First-principles data

Q: What does MACE-MPA-0 (machine-learned potential) give for Mn2CoAl3 (space group P4/mmm)?
A: The unit cell volume (6 atoms) is 76.16 Å³.

Q: What does r2SCAN give for CrCaF₄ (space group I4/mcm, no. 140)?
A: The unit cell volume is 310.8 Å³, the number of formula units Z is 4 and the volume per atom is 12.95 Å³.